DFT results

β-gallium oxide in C2/m by DFT (LDA) -> unit cell volume 207.8 Å³, number of atoms in the cell 20
Ti8Al2SbN4 in Pmm2 by DFT-r2SCAN -> cell volume V 210.3 Å³, number of atoms in the cell 15
CoV₂ in I4/mcm by PET-OMat-S (machine-learned potential) -> volume of the conventional unit cell 152.1 Å³, number of formula units Z 4
lanthanum scandate in P-6m2 by MACE-MPA-0 (machine-learned potential) -> unit cell volume (5 atoms) 94.27 Å³
CoInSbZr₆ in P-62m by DFT-PBEsol -> unit-cell volume 371.5 Å³, number of atoms in the cell 18, volume per atom 20.64 Å³
BaNbO₆PbV in F-43m by DFT-r2SCAN -> unit cell volume 518.4 Å³, number of formula units Z 4
Ga₃Rh₄Sc in R-3m by DFT-r2SCAN -> unit cell volume (hexagonal axes) 339.5 Å³, number of formula units Z 3
BeGe₂Ni₂ in P-3m1 by DFT-r2SCAN -> unit-cell volume 62.10 Å³, number of formula units Z 1